PbBi2O4 [Cmcm] by r²SCAN+rVV10 -> ρ 9.40 g cm⁻³, energy relative to competing phases 64 meV/atom, cohesive energy per atom 4.06 eV per atom
tetragonal Ni3Zn5 [P4/mmm] by r²SCAN -> ρ 8.64 g cm⁻³, energy relative to competing phases 29 meV/atom, cohesive energy per atom 2.87 eV per atom, N(EF) 0.38 per eV per atom
Zr2CoAuSn2 [I-42d] by r²SCAN -> ρ 9.03 g cm⁻³, cohesive energy per atom 4.96 eV per atom
monoclinic Cl6CrTlV [C2/m] by r²SCAN+U -> ρ 3.54 g cm⁻³
LiVO3 [C2/c] by r²SCAN+rVV10 -> ρ 3.53 g cm⁻³, cohesive energy per atom 5.53 eV per atom [experiment: density = 3.0005 g/cm³ (monoclinic)]
Zr6FeSb [P42/mnm] by r²SCAN -> ρ 7.09 g cm⁻³, cohesive energy per atom 5.36 eV per atom, N(EF) 0.764 per eV per atom
WReC [P63mc] by r²SCAN -> ρ 17.66 g cm⁻³, cohesive energy per atom 7.69 eV per atom, N(EF) 0.65 per eV per atom
trigonal Cl2Pb2Te [P-3m1] by r²SCAN+rVV10 -> ρ 6.58 g cm⁻³, energy relative to competing phases 58 meV/atom, cohesive energy per atom 3.28 eV per atom
hexagonal P3Ta3Ti2 [P63/mcm] by r²SCAN -> ρ 10.43 g cm⁻³, energy relative to competing phases 82 meV/atom, cohesive energy per atom 6.37 eV per atom, N(EF) 0.50 per eV per atom
orthorhombic B2Os2Th [Fddd], without spin polarization by r²SCAN -> ρ 13.89 g cm⁻³, cohesive energy per atom 7.49 eV per atom, N(EF) 0.27 per eV per atom
Li3Fe2O5 [C2/m] by r²SCAN -> ρ 4.16 g cm⁻³, cohesive energy per atom 4.70 eV per atom
hexagonal CaPbZn [P63mc] by r²SCAN -> ρ 6.98 g cm⁻³, energy relative to competing phases -14 meV/atom, cohesive energy per atom 2.62 eV per atom, N(EF) 0.10 per eV per atom
cubic lanthanum dihydride by GGA-PBE -> ρ 5.16 g cm⁻³, energy relative to competing phases -15 meV/atom, cohesive energy per atom 3.55 eV per atom, N(EF) 0.33 per eV per atom [experiment: density = 5.14 g/cm³ (fcc)]
cubic LiLuSn [F-43m] by r²SCAN -> ρ 6.12 g cm⁻³, energy relative to competing phases 193 meV/atom, cohesive energy per atom 3.53 eV per atom
Ag3Co2Cl10 [R-3] by r²SCAN+U -> ρ 2.94 g cm⁻³, energy relative to competing phases 110 meV/atom
monoclinic FeLa2MgO6 [P21/c] by GGA-PBE -> ρ 6.09 g cm⁻³, cohesive energy per atom 6.01 eV per atom